Compound & Symmetry & Theory & Density of states at the Fermi energy [per eV per atom] \\
\hline
HfCoP & Pnma & r2SCAN & 0.10 \\